[LDA] RbNaCa2AsSb [P4mm]: volume of the conventional unit cell = 200.7 Å³, number of formula units Z = 1
[r²SCAN] LiCr5S8 [C2/m]: cell volume V = 481.6 Å³, number of formula units Z = 2
[PBEsol] LaScO3 [P-3m1]: cell volume V = 134.4 Å³, number of atoms in the cell = 10
[PBE] Nb2AsP [P-6m2]: conventional cell volume = 67.29 Å³, number of formula units Z = 1
[SOGGA] TiW2Ru [Immm]: cell volume V = 119.3 Å³, number of formula units Z = 2
[r²SCAN] Ba2LaBiO6 [R-3]: unit cell volume (hexagonal axes, 30 atoms) = 511.7 Å³
[r²SCAN] Li3Sn [R-3m]: volume of the unit cell (hexagonal axes, Z = 6) = 430.8 Å³
[SCAN+rVV10] Ca4NiSe6 [R-3c]: volume of the unit cell (hexagonal axes) = 1566 Å³, number of formula units Z = 6
[HSE06] Cu2ZnSnSe4 [I-42m]: conventional cell volume (Z = 2) = 374.7 Å³, volume per atom = 23.42 Å³
[PET-OMat-S (machine-learned potential)] InGa3O6 [Cm]: volume of the unit cell = 238.2 Å³, number of formula units Z = 2, volume per atom = 11.91 Å³
[B3LYP] Sr15Cu32ScO31N [Pmm2]: conventional cell volume = 1226 Å³, number of formula units Z = 1
[PBEsol] C15 NdPt2 (remark: doubtful: the cell may not be fully relaxed): unit-cell volume (Z = 8) = 446.3 Å³
[r2SCAN+U] NiIn2O5 [P-1]: cell volume V = 374.4 Å³, number of formula units Z = 4, volume per atom = 11.70 Å³
[CHGNet 0.3.0 (machine-learned potential)] Ni2In3 [P-3m1]: conventional cell volume = 90.73 Å³, number of formula units Z = 1, volume per atom = 18.15 Å³
[rev-vdW-DF2] BSF [P3m1]: unit cell volume = 40.73 Å³, number of atoms in the cell = 3, volume per atom = 13.58 Å³
[r²SCAN] UFeAs [C2/m]: conventional cell volume = 220.1 Å³, number of atoms in the cell = 12
[r²SCAN] NbMo4Si [Amm2]: cell volume (Z = 2) = 184.9 Å³
[r2SCAN+U] Cs2NiH4F10 [P21/c]: unit cell volume = 484.5 Å³, number of atoms in the cell = 34
[PET-OMat-S (machine-learned potential)] HgZn5S6 [P3m1]: conventional cell volume (Z = 1) = 254.7 Å³
[PBEsol] SrSnS2 [Cm]: volume of the unit cell (8 atoms) = 205.1 Å³
[PBEsol] Rb2SeCl6 [Fm-3m]: volume of the unit cell (36 atoms) = 990.4 Å³
[PBEsol] BaCa2Pb [Cmcm]: cell volume = 623.7 Å³, number of formula units Z = 4, volume per atom = 38.98 Å³
[r²SCAN] Be4HgZnP4 [P-4m2]: volume of the conventional unit cell = 159.1 Å³, number of atoms in the cell = 10
[PET-MAD-S 1.6 (machine-learned potential)] Hf2TiRh3 [P4/mmm]: volume of the conventional unit cell (6 atoms) = 98.68 Å³